Computed values

Formula	Space group	Method	Cell volume per atom [Å3/atom]
calcium tantalum oxide (Ca2TaO3)	C2/m, No. 12	PBEsol	12